Simulation summary

Within r²SCAN+rVV10, Ba2NRh in P4/mmm is found to have a Ba 5d PDOS at E_F (states/eV/Ba atom) of 0.66, a Rh 4d PDOS at E_F (states/eV/Rh atom) of 0.42 and a N 2p PDOS at E_F (states/eV/N atom) of 0.24.
barium arsenate chloride (Ba5(AsO4)3Cl) in P63/m was studied in r2SCAN meta-GGA, where its phonon contribution to the Helmholtz free energy (T = 50 K) equals 58 meV atom⁻¹, its phonon contribution to the Helmholtz free energy (T = 100 K) equals 54 meV atom⁻¹, its phonon contribution to the Helmholtz free energy (T = 200 K) equals 39 meV atom⁻¹, its phonon contribution to the Helmholtz free energy (T = 298 K) equals 15 meV atom⁻¹, its phonon contribution to the Helmholtz free energy (T = 600 K) equals -95 meV atom⁻¹ and its phonon contribution to the Helmholtz free energy (T = 1000 K) equals -297 meV atom⁻¹.